compound & space group & method & remark & net moment per formula unit [μB] \\
\hline
RhCo5 & C2/m & r²SCAN & - & 10.12 \\
In2Ga2ZnCuO8 & Pm & r²SCAN & another spin order may be lower & 1.00 \\
ScCoB4 & Cmmm & r²SCAN & - & 0.00 \\
LaAuTe & P-62m & GGA-PBE & - & 0.00 \\
KPt2Al3 & P-3m1 & r²SCAN & - & 0.00 \\
MnZn2As2 & Pmmn & HSE06 & - & 0.00 \\
KPdPuS3 & Cmcm & r²SCAN & - & 0.00 \\
NaTlCr2O8 & I-4 & r²SCAN & - & 0.00 \\
B19 VPt & - & GGA-PBE & - & 0.00 \\
VSnS4 & P2/m & LDA & not the ground state & 0.00 \\
Sr2CoIn2O6 & C2/m & WC & another spin order may be lower & 3.09 \\
MgTiNb2 & Fm-3m & r²SCAN & the magnetic order is undecided & 1.81 \\
Ru2FeSi & Fm-3m & r²SCAN & - & 4.1 \\
HgHfF6 & P42/mcm & HSE06 & - & 0.00 \\
NdOF (neodymium oxide fluoride) & P-62m & r2SCAN+rVV10 & 4f moments left out & 0.00 \\
CdGaWO5 & C2/c & r2SCAN+U & - & 1.00 \\
AlWO4 & C2/m & r2SCAN+U & - & 0.00 \\
BaSr3Te2Se2 & P4/nmm & r2SCAN+rVV10 & - & 0.00 \\
ZrSiSe & P4/nmm & r²SCAN & - & 0.00 \\
CrMnPt6 & P4/mmm & LDA (VWN) & other calculations of this phase find no net moment & 6.60 \\
Mn3Fe3Pt2Ni4 & P2/m & OFR2 & another spin order may be lower & 22.38 \\
ZnV2O6 (zinc metavanadate) & I41/amd & r2SCAN+U & - & 0.00 \\
defect chalcopyrite CdIn2Te4 & I-4 & HSE06+D3 & - & 0.00 \\
NpO (neptunium(II) oxide) & Fm-3m & GGA-PBEsol & other calculations of this phase find no net moment & 3.35 \\